Formula, Symmetry, System, Functional, Remark, Result
YRh4Ge6, I-42m, -, r2SCAN, -, resistivity times mean free path along worst axis 91.1 ×10⁻¹⁶ Ω m²
InGaIrO6, P-31c, at 600 K, r2SCAN, -, lattice thermal conductivity within one 100 nm grain (a) 3.6 W/(m K); lattice thermal conductivity within one 100 nm grain (b) 3.6 W/(m K); lattice thermal conductivity within one 100 nm grain (c) 3.1 W/(m K)
ScTi3Mn8, Cm, -, r2SCAN, -, "electrons per atom (filled shells, Sc 3d) 2.0; band centre from the Fermi level (filled shells, Sc 3d) -1.74 eV; electrons per atom (filled shells, Ti 3d) 2.9; band centre from the Fermi level (filled shells, Ti 3d) -1.47 eV; electrons per atom (filled shells, Mn 3d) 5.7; band centre from the Fermi level (filled shells, Mn 3d) -2.76 eV"
GaMoO3, C2/c, -, r2SCAN+U, -, energy above hull 92 meV/atom; density 5.46 g/cm³
TlPbI3, Cmcm, hole-type charge carriers, HSE06 with spin–orbit coupling, -, Seebeck coefficient at 300 K (doping 1e+18 per cm³) 543 μV/K; Seebeck coefficient at 300 K (doping 1e+19 per cm³) 350 μV/K; Seebeck coefficient at 300 K (doping 1e+20 per cm³) 180 μV/K; Seebeck coefficient at 300 K (doping 1e+21 per cm³) 49 μV/K
Sc2Ga2Al, P4/mbm, -, r2SCAN, -, volume 18.6 Å³ per atom
FeCo5Al6, Cmmm, -, r2SCAN, -, "electrons per atom (filled shells, Fe 3d) 7.2; band centre from the Fermi level (filled shells, Fe 3d) -1.42 eV; electrons per atom (filled shells, Co 3d) 8.1; band centre from the Fermi level (filled shells, Co 3d) -1.89 eV; electrons per atom (filled shells, Al 3p) 2.3; band centre from the Fermi level (filled shells, Al 3p) -4.30 eV"
Ca3Ga4Ge4, Immm, -, r2SCAN, -, permittivity at 633 nm (ε1) -4.0; permittivity at 633 nm (ε2) 29
Sr4NiO6, R-3c, "(11-20) surface, terminated by 2 Sr, with 2 O beneath, from the bulk band edges", HSE06, -, surface ionization energy 4.42 eV
RbBiCr4O14, P2_1/c, "lead substitutional on bismuth, Δμ from equilibrium with the host's decomposition products", r2SCAN with HSE06 band edges, -, formation energy with Fermi level in mid gap 0.79 eV
NiAsO3, P1, -, r2SCAN+U, -, switching barrier upper bound 267 meV/atom; polar well depth upper bound 267 meV/atom; non-polar reference's energy above the crystal 267 meV/atom
SiTe, P-3m1, -, optB86b-vdW, -, magnetic moment 0.00 μB per atom
cubic RbF(100) on orthorhombic BaSiO3(001), -, -, r2SCAN+rVV10 with HSE06 band edges, -, valence offset (film less substrate) -2.02 eV; conduction offset (film less substrate) -0.735 eV
Na4ThNp3S8, R-3m, -, r2SCAN, -, states at the Fermi level 0.35 per eV per atom
PbMgSe2, P4/mmm, -, PET-OMat-S (machine-learned potential), -, formation energy -0.77 eV per atom
Fr2NaMoBr6, Fm-3m, -, r2SCAN+U+rVV10, -, mean spins with what they induce (Mo) 3 μB
LT-TiPtGe, -, -, r2SCAN, -, distance to the next valence band 0.00 eV
Ba2CrO4, P2_1/c, "(010) surface, terminated by a half layer of Ba2O2, with Ba, pattern: 1 of 2 that end so beneath", r2SCAN+U, -, moment within spheres of topmost atoms (Cr) 1.46 μB
YBiTeO6, P-31c, -, r2SCAN, -, electron mass (in the ab plane) 0.63 m_e; electron mass (along c) 0.75 m_e
HgZnS2, Pna21, -, r2SCAN, -, mean phonon frequency (Hg) 58 cm-1; mean phonon frequency (Zn) 146 cm-1; mean phonon frequency (S) 256 cm-1
LuFeNO, P4/mmm, -, vdW-DF, -, density of states within about 0.2 eV of the Fermi level 0.698 states/eV per atom; mean Fermi velocity 2.361 10⁵ m/s; spin polarisation near the Fermi level -73.17 %; largest spin moment on one atom 3.356 μB
YO, Pmmn, -, r2SCAN shifted to the HSE06 gap, -, refractive index at long wavelengths 3.00; electronic permittivity 8.98; refractive index at 589 nm 2.53; birefringence at long wavelengths 0.162; birefringence at 589 nm 0.985; onset of direct absorption at 1 per μm 0.92 eV
La2MnGa6, Fm-3m, -, r2SCAN, -, colour CIELAB (L*) 79; colour CIELAB (a*) 2; colour CIELAB (b*) -4; colour CIELAB (C*) 5
powellite (CaMoO4), -, "fluorine substitutional on oxygen, at the chemical potential limit most favorable to the defect", r2SCAN with HSE06 band edges, further charges may be stable, formation energy with Fermi level at valence band top (charge +1) -2.25 eV; formation energy with Fermi level at valence band top (charge 0) 1.31 eV
Sb16Se21S3, P-1, lithium substitutional on antimony, "the study of a defect (r2SCAN+rVV10, against HSE06's band edges)", -, "defect's formation energy in mid-gap, under the growth that favours it 0.20 eV"
CsTl5Br6, C2/m, -, r2SCAN+rVV10 shifted to the HSE06 gap, -, refractive index at long wavelengths 2.08; electronic permittivity 4.34; refractive index at 589 nm 2.18; birefringence at long wavelengths 0.009; birefringence at 589 nm 0.010; Abbe number 14
Li5InO4, P2/m, -, r2SCAN, -, nearest neighbours (Li–O) 1.85 Å; nearest neighbours (In–O) 2.15 Å
SrCuSn2, Cmcm, -, r2SCAN, -, formation energy -0.47 eV per atom
Hf3AlN, Cmcm, at 300 K, r2SCAN, -, median free path (heat carriers) 73 nm; median speed (heat carriers) 2.0 km/s; median lifetime (heat carriers) 42 ps
GdSi on Si(001), -, -, r2SCAN with HSE06 band edges, 4f levels left out, electron barrier 0.333 eV; hole barrier 0.786 eV
Tl2CaMnBr6, R-3, -, HSE06, -, sizes of the largest moments within atomic spheres (Mn) 4.55 μB
Rb2NaCdCl5, Cmc21, -, HSE06, -, calculated band gap 4.92 eV